With r2SCAN, we obtain for the (210) MoTi3N4 surface in Pm-3m (outermost layer Ti2N2, subsurface TiMoN2) a work function Φ of 3.0 eV.
With optB88-vdW, we obtain for the (110) CuNiCo surface in P4mm (slab thickness = 5.2 Å) a work function Φ of 4.6 eV.
Calculations on a (010) film of In5Ge (with a thickness of about 8 Å) with SG4 yield a work function Φ of 3.8 eV.
With PBEsol, we obtain for the (100) Rh3FeSc4 surface in I4/mmm (slab thickness = 11.2 Å) a work function Φ of 4.1 eV.
With r2SCAN, we obtain for the (10-10) AlHf2N MAX phase surface in P6_3/mmc a work function Φ of 3.8 eV.
Calculations on the (110) surface of Hf2AlSi2 in Immm (ending in half a plane of Al over Si) with r2SCAN yield a work function Φ of 4.3 eV.
Calculations on a sheet of TaHf2Se6 in C2/m (layer count 1) with rVV10 (remark: doubtful) yield a work function Φ of 5.0 eV.
Calculations on the (100) surface of eta-Ta2N3 in Pnma (ending in N over Ta and N) with r2SCAN yield a work function Φ of 5.2 eV.
Calculations on the (0001) Al7Au3Ho surface in R-3c (outermost layer a half layer of Ho, subsurface 3 Al) with r2SCAN yield a work function Φ of 4.0 eV.
Calculations on the (150) Nb3Ti2Hf surface in Cmmm with PBEsol yield a work function Φ of 3.8 eV.
With PBEsol, we obtain for the (001) Ti2BN surface in Cmcm (slab thickness = 7.5 Å) a work function Φ of 3.5 eV.
Calculations on the (101) MoCo2LiN4 surface in I-42m with r2SCAN yield a work function Φ of 4.1 eV.
With r2SCAN, we obtain for the (001) Pt3Mo surface in Pmmn a work function Φ of 5.3 eV.
With r2SCAN, we obtain for the (010) surface of Ti2MoC2 in C2/m a work function Φ of 3.9 eV.
Calculations on the (211) Fe4YP12 surface in Im-3 (outermost layer P, subsurface YFe2) with r2SCAN yield a work function Φ of 4.1 eV.
With r2SCAN, we obtain for the (103) RhNbBaAs2 surface in I-4m2 (outermost layer a half layer of Rh, subsurface Nb) a work function Φ of 3.5 eV.
With r2SCAN, we obtain for the (11-22) SnPtSc surface in P-62c (outermost layer Pt, subsurface Sn) a work function Φ of 4.4 eV.
With r2SCAN, we obtain for the (001) AuO surface in C2/c (outermost layer O, subsurface 2 Au) a work function Φ of 6.3 eV.
With r2SCAN, we obtain for the (001) surface of DyZrPb in P4/nmm a work function Φ of 3.0 eV.
Calculations on the (210) Bi2Ca2Ba2O surface in I4/mmm (outermost layer Bi2Ca2Ba2O, subsurface Bi2Ca2Ba2O) with r2SCAN+rVV10 yield a work function Φ of 3.0 eV.
Calculations on the (110) Ru3Si7 surface in Im-3m with PBEsol yield a work function Φ of 4.6 eV.
Calculations on the (121) Ag4Ca surface in I4/m (outermost layer Ag4Ca, subsurface Ag4Ca) with r2SCAN yield a work function Φ of 3.5 eV.
Calculations on the (031) V2AuS4 surface in Imm2 (outermost layer S, subsurface Au, S and V) with r2SCAN yield a work function Φ of 5.5 eV.
Calculations on the (100) SnZnZr6 surface in Pm-3 (outermost layer Zr, subsurface Zr2Sn) with r2SCAN yield a work function Φ of 3.2 eV.